First-principles data

r²SCANh predicts that HgSnP2Se6 in P-1 has a net magnetic moment of 0.00 μB/formula unit.
r²SCAN+U predicts that magnesium nickel tantalum oxide (Mg2Ni2Ta2O9) in P-3c1 has a total spin moment per formula unit of 0.00 μB.